Simulation summary

SeTe₃Ti (Ama2, No. 40), in the HfTe₃Se lattice by PBEsol+DMFT => electronic specific-heat coefficient γ 4.235 mJ/(mol K²)
CuAl2-type FeGe₂, sheared by +1.5% between the [110] and [001] axes by PBEsol+DMFT => electronic specific-heat coefficient γ 25.032 mJ/(mol K²)
Cl₄MnNa₂ (Pbam, No. 55) by r2SCAN+U => S_vib at 50 K 27.3 J/(mol K), S_vib at 100 K 88.9 J/(mol K), S_vib at 200 K 186.9 J/(mol K), S_vib at 298 K 251.3 J/(mol K), S_vib at 600 K 370.3 J/(mol K), S_vib at 1000 K 459.2 J/(mol K)
Bi₂MgSr₂ (Cmc2₁, No. 36) by r2SCAN+rVV10 => S_vib at 50 K 45.0 J/(mol K), S_vib at 100 K 103.0 J/(mol K), S_vib at 200 K 179.0 J/(mol K), S_vib at 298 K 227.0 J/(mol K), S_vib at 600 K 312.5 J/(mol K), S_vib at 1000 K 376.0 J/(mol K)
ZrCuSiAs (P4/nmm) by r2SCAN, harmonic => upper-to-lower edge frequency ratio of the lowest phonon band gap (r2SCAN, 1 if no gap) 1, phonon zero-point energy computed with the r2SCAN functional 36.7 meV/atom, vib. entropy (298 K, r2SCAN) 116.4 J/(mol K)
YScO3 (P63cm) by DFT (r2SCAN) => Cv (T = 50 K) 9.5 J/(mol K), Cv (T = 100 K) 34.5 J/(mol K), Cv (T = 200 K) 76.5 J/(mol K), Cv (T = 298 K) 97.5 J/(mol K), Cv (T = 600 K) 116.5 J/(mol K), Cv (T = 1000 K) 121.5 J/(mol K)
Nb₅Sb₂Zn (I4/mcm, No. 140) by DFT (r2SCAN) => energy above the hull (EAH) 48 meV/atom, cohesive energy per atom 5.13 eV per atom, density of states at the Fermi energy 0.62 per eV per atom, unrenormalised electronic heat capacity coefficient 11.68 mJ/(mol K²), calculated density 8.83 g/cm³, formation energy per atom including spin-orbit coupling -0.292 eV per atom
Bi₂HgSn (Pmmn, No. 59) by r2SCAN+rVV10 => energy above the hull (EAH) 95 meV/atom, cohesive energy per atom 2.23 eV per atom, density of states at the Fermi energy 0.43 per eV per atom, unrenormalised electronic heat capacity coefficient 4.04 mJ/(mol K²), calculated density 10.53 g/cm³, formation energy per atom including spin-orbit coupling 0.087 eV per atom